Calculated properties

cubic HgMgRb₂F₆ in Fm-3m | PET-MAD-S 1.6 (machine-learned potential) | unit cell volume (40 atoms) 629.5 Å³
MgMoF6 in C2/m | rVV10 | volume of the conventional unit cell 205.7 Å³ | number of formula units Z 2